DFT results

r2SCAN with independent particles and HSE06's gap run on RbPbIO₆ (P6₃22) finished: Abbe number = 23.7, polarization anisotropy of the absorption onset = 0.00 eV, high-frequency dielectric constant ε_∞ in the independent-particle approximation = 3.20, maximum theoretical power conversion efficiency (PCE) of a solar absorber layer 500 nm thick = 0.6 %, α(589 nm) = 0.00 per μm